Within r2SCAN+rVV10, Ni(IO3)2·4H2O in #14 is found to have an energy above hull of 0.0 meV/atom, a cohesive energy of 3.48 eV/atom, a density of 3.73 g/cm³ and a formation energy with spin-orbit coupling of -0.858 eV/atom. Measurements on Ni(IO3)2(H2O)4 (phase not stated) find a formation enthalpy of -401.7 kcal/mol (298 K).

Within r2SCAN+rVV10, TlCdSF in #166 is found to have an energy above hull of 98 meV/atom, a cohesive energy of 3.15 eV/atom, a density of 6.40 g/cm³ and a formation energy with spin-orbit coupling of -1.196 eV/atom.